CsCaSb in P4/nmm
functional: PET-OMat-S+D3(BJ) (machine-learned potential)
compression modulus: 19 GPa

tetragonal ThFe2Si2 in I4/mmm, #139
functional: r2SCAN
compression modulus: 126 GPa

AlWO2Cl4 in C2/m
functional: r2SCAN+U+rVV10
compression modulus: 44 GPa

hexagonal BaMgBe4 in P6/mmm, #191
functional: PBEsol
compression modulus: 52 GPa

orthorhombic Ba2WO3N in Immm, #71
functional: r2SCAN
compression modulus: 131 GPa

monoclinic Cu2Sc2SO3 in Cm, #8
functional: SevenNet-0 (machine-learned potential)
compression modulus: 80 GPa

tetragonal Pd2PtCu5 in I4/mmm, #139
functional: r2SCAN
compression modulus: 181 GPa

rhombohedral MoPt2Al4 in R-3m, #166, in the CrPt2Al4 lattice
functional: r2SCAN
compression modulus: 185 GPa

monoclinic Sr2CaRhO6 in P2_1/c, #14
functional: r2SCAN
compression modulus: 122 GPa

B2 NiAl in Pm-3m, #221
functional: r2SCAN, Reuss's bound at 300 K
compression modulus: 168 GPa
lab value: bulk modulus 166 GPa

orthorhombic CaLaGaGe in Amm2, #38
functional: HSE06
compression modulus: 54 GPa

MgRu2Al3 in P4/mmm
functional: r2SCAN
compression modulus: 130 GPa